r²SCAN gives CuGeZr in I4/mmm, tetragonal a unit-cell volume of 196.0 Å³ and a number of formula units Z of 4. HSE gives Ni2RhAl4 in I4/mmm a unit-cell volume (Z = 2) of 194.7 Å³ and a volume per atom of 13.91 Å³. vdW-DF2 predicts that Ru2Si2U in I4/mmm, tetragonal has a unit-cell volume (Z = 2) of 179.0 Å³. HSE predicts that Sc5Hf3C8 in R-3m has a unit-cell volume (hexagonal axes, Z = 3) of 606.1 Å³.